First-principles data

## SnCuP in P-62m
PET-OMAD-S (machine-learned potential) results
volume per atom: 17 Å³/atom

## Cr4RhPd in F-43m
r2SCAN results
volume per atom: 14 Å³/atom

## Ti3Fe3Ir3InGa2 in Imm2
MACE-MPA-0 (machine-learned potential) results
volume per atom: 14 Å³/atom

## MnCo in Cm
r2SCAN results
volume per atom: 12 Å³/atom

## ZrSn2Te6 in P-3m1
rev-vdW-DF2 results
volume per atom: 31 Å³/atom

## La4PAsSb2 in P2/m
r²SCAN+D3(BJ)-ATM+SOC results
volume per atom: 32 Å³/atom

## K2LaPuO4 in P2/m
r²SCAN+U results
volume per atom: 18 Å³/atom

## ScMo2C2H in Imm2
r2SCAN results
volume per atom: 11 Å³/atom

## Cs2ZnSnTe4 in I-42m
PBEsol results
volume per atom: 37 Å³/atom

## Ti4RhPt3 in Pm
r2SCAN results
volume per atom: 16 Å³/atom

## half-Heusler ScPdBi
SCAN results
volume per atom: 22 Å³/atom

## NiGe2 (nickel digermanide) in Cmce
r2SCAN results
volume per atom: 15 Å³/atom